Simulation summary

With r2SCAN+rVV10, we obtain for Tl₂S (thallium(I) sulfide) in P31m an electron mass (in the ab plane) of 0.55 m_e and an electron mass (along c) of 0.43 m_e.